Calculated properties

Compound, Symmetry, Theory, Result
hexagonal Cr₅Ge₃B, "P6₃/mcm, no. 193", r2SCAN meta-GGA, unit cell volume (18 atoms) 219.1 Å³
orthorhombic Ta₂NbPO₁₀, "Pmm2, no. 25", DFT (PBEsol), cell volume V 159.4 Å³; number of formula units Z 1
monoclinic Sn₃O₄, "P2₁/c, no. 14", r²SCAN+rVV10, volume of the conventional unit cell 226.1 Å³; number of formula units Z 2
SrCa3TeS3, Amm2, DFT (PBEsol), cell volume V 410.3 Å³; number of formula units Z 2